Nb in Im-3m by DFT (PBEsol) => conventional cell volume (2 atoms) 34.85 Å³
In2B6N5P3 in P3m1 by DFT (PBEsol) => conventional cell volume 164.9 Å³, number of atoms in the cell 16
Sc2InAlN4 in Pm by LAK => conventional cell volume 111.3 Å³, number of formula units Z 1, volume per atom 13.92 Å³
Au2SbSe in Cm by DFT (r2SCAN) => conventional cell volume 175.7 Å³, number of atoms in the cell 8
SbP3 in R3 by OFR2 => conventional cell volume (hexagonal axes, Z = 3) 267.0 Å³
Li2PdPt in P6_3/mmc by DFT (r2SCAN) => conventional cell volume 109.0 Å³, number of atoms in the cell 8
FeScGeSe5 in P-1 by r2SCAN+rVV10 => conventional cell volume (32 atoms) 838.4 Å³
SmAgTe2 in P-3m1 by DFT (r2SCAN) => conventional cell volume (4 atoms) 118.9 Å³, volume per atom 29.72 Å³
Ga2NP in P3m1 by DFT (PBE) => conventional cell volume (4 atoms) 64.56 Å³
Li4BaN2 in I4_1/amd by PBE+D3(BJ) => conventional cell volume 410.8 Å³, number of atoms in the cell 28
SbCr2AlO6 in R3 by r2SCAN+rVV10 => conventional cell volume (hexagonal axes) 313.5 Å³, number of formula units Z 3, volume per atom 10.45 Å³
CaTiV(PO4)3 in R3c by r2SCAN+U => conventional cell volume (hexagonal axes, 108 atoms) 1385 Å³
Ca4SbBr5 in C2/m by SevenNet-l3i5 (machine-learned potential) => conventional cell volume 690.6 Å³, number of formula units Z 2
Ba3Ir2O7 in I4/mmm by DFT (r2SCAN) => conventional cell volume 346.1 Å³, number of atoms in the cell 24, volume per atom 14.42 Å³
CdHgZnS3 in P21 by hybrid DFT (HSE06) => conventional cell volume (12 atoms) 283.4 Å³, volume per atom 23.61 Å³
double perovskite Ba2CdWO6 in Fm-3m by DFT (PBEsol) => conventional cell volume 578.9 Å³, number of atoms in the cell 40
SrCa3SiGe in P1 by DFT (r2SCAN) => conventional cell volume 700.0 Å³, number of formula units Z 4, volume per atom 29.17 Å³
Bi16Mg7PdO48 in Fmmm by r2SCANh => conventional cell volume (288 atoms) 3652 Å³, volume per atom 12.68 Å³
ScAl2N3 in P3m1 by DFT (LDA) => conventional cell volume 68.28 Å³, number of formula units Z 1, volume per atom 11.38 Å³
V2P3 in C2/m by DFT (r2SCAN) => conventional cell volume 264.8 Å³, number of formula units Z 4
LiAg2Al in Fm-3m by DFT (PBEsol) => conventional cell volume (Z = 4) 242.3 Å³, volume per atom 15.15 Å³
La5AuS8 in I-4 by PET-OMat-S+D3(BJ) (machine-learned potential) => conventional cell volume (28 atoms) 638.2 Å³
NbPdS2 in P-6m2 by LDA+SOC => conventional cell volume 67.29 Å³, number of formula units Z 1
ordered Sr0.75Ca0.25O in Pm-3m by rigid-ion Morse (force field) => conventional cell volume (8 atoms) 129.6 Å³, volume per atom 16.19 Å³